Q: What does r2SCAN+rVV10 give for CsHf<sub>11</sub>Bi<sub>3</sub> (space group No. 164)?
A: The unit cell volume (30 atoms) is 794.1 Å³.

Task: estimate the OFR2 result for InGa3Sb4 (space group P-4m2).
Answer: unit cell volume 236.8 Å³ and number of formula units Z 1

Q: What does DFT-PBE give for RhCo (space group No. 187)?
A: The unit cell volume (Z = 1) is 25.81 Å³.

Task: estimate the r2SCAN+U result for Li<sub>4</sub>Mn<sub>3</sub>O<sub>7</sub> (space group No. 2).
Answer: unit cell volume (Z = 2) 248.4 Å³

Task: estimate the DFT-r2SCAN result for Li<sub>2</sub>CuCoO<sub>4</sub> (space group No. 74).
Answer: unit cell volume (Z = 4) 263.0 Å³

Q: What does MACE-MPA-0 (machine-learned potential) give for ZnSiO<sub>3</sub> (space group No. 72)?
A: The unit cell volume (20 atoms) is 290.6 Å³ and the volume per atom is 14.53 Å³.

Task: estimate the DFT-r2SCAN result for NaSi<sub>3</sub>BO<sub>8</sub> (space group No. 2).
Answer: unit cell volume (Z = 2) 294.1 Å³

Q: What does DFT-r2SCAN give for Sc<sub>2</sub>TaC<sub>2</sub>Br (space group No. 194)?
A: The unit cell volume is 174.2 Å³, the number of atoms in the cell is 12 and the volume per atom is 14.52 Å³.

Q: What does DFT (LDA) give for Zr2TiSnS8 (space group C2/m)?
A: The unit cell volume (24 atoms) is 505.9 Å³ and the volume per atom is 21.08 Å³.

Task: estimate the DFT-PBE result for VO (space group No. 166).
Answer: unit cell volume (hexagonal axes) 57.90 Å³ and number of formula units Z 3

Task: estimate the SevenNet-l3i5 (machine-learned potential) result for GdOCl (space group No. 129).
Answer: unit cell volume 106.7 Å³ and number of formula units Z 2

Q: What does PET-OMat-S (machine-learned potential) give for GePbCSn (space group No. 156)?
A: The unit cell volume (4 atoms) is 98.39 Å³.